Computed values

According to DFT-PBE, gallium(III) phosphate (GaPO4) in I-4 has a unit cell volume of 186.4 Å³ and a number of atoms in the cell of 12.
According to r²SCAN+U+rVV10, molybdenum dichloride (MoCl2) in C2/m has a unit cell volume (6 atoms) of 158.2 Å³.